DFT results

compound  space group  method  isotropic Eliashberg T_c (r2SCAN) [K]
Nb₃B₄  Immm  isotropic Eliashberg theory in r2SCAN  0.2